First-principles data

anatase-type tin dioxide was studied in PBEsol, where its volume of the unit cell equals 164.9 Å³ and its number of atoms in the cell equals 12.

Within r²SCAN, Sn6Tl6CdCs6 (R-3) is found to have a volume of the conventional unit cell (hexagonal axes, Z = 3) of 2381 Å³.

Within r²SCAN, Cr2CO (Cmcm) (remark: doubtful: the cells may be in different spin or electronic states, so their differences needn't come from the stated change) is found to have a unit-cell volume (Z = 4) of 154.0 Å³.

SnVHf2Se8 (P-3m1) was studied in PBE+D3(BJ), where its volume of the conventional unit cell (12 atoms) equals 279.4 Å³.

ordered Al2Hf0.5Zr0.5N2 (P2/m) was studied in r²SCAN+rVV10, where its unit cell volume equals 114.2 Å³, its number of atoms in the cell equals 10 and its volume per atom equals 11.42 Å³.

Within r²SCAN+SOC, PdCu4Au (F-43m) is found to have a unit cell volume of 312.0 Å³ and a number of formula units Z of 4.

Within r²SCAN+D3(BJ)-ATM, 1T-SnSe2 (P-3m1) is found to have a conventional cell volume of 79.63 Å³, a number of atoms in the cell of 3 and a volume per atom of 26.54 Å³.

Within PBE, Co2TaHf2Si3 (Cmcm) is found to have a cell volume V of 471.4 Å³ and a number of atoms in the cell of 32.

Within r²SCAN+rVV10, Bi4InBa4 (P4_2/nmc) is found to have a unit-cell volume (Z = 2) of 767.9 Å³ and a volume per atom of 42.66 Å³.

TbLiCl4 (I4_1/a) was studied in r²SCAN+rVV10, where its cell volume (24 atoms) equals 534.0 Å³.

Within r²SCAN, Tm2Si2O7 (C2/m) is found to have a volume of the unit cell (Z = 2) of 276.3 Å³.

Within r²SCAN, IrZnF6 (R-3) is found to have a unit cell volume (hexagonal axes, 24 atoms) of 298.1 Å³ and a volume per atom of 12.42 Å³.

ZrS5 (Cmcm) was studied in rev-vdW-DF2, where its unit cell volume (Z = 4) equals 531.5 Å³.

Within optB86b-vdW, actinium (Fm-3m) is found to have a unit-cell volume (4 atoms) of 173.4 Å³.

alpha-aluminum was studied in PBEsol, where its cell volume (4 atoms) equals 64.99 Å³.

Within r²SCAN, Os2LuSi2 (I4/mmm) is found to have a cell volume V (10 atoms) of 163.5 Å³ and a volume per atom of 16.35 Å³.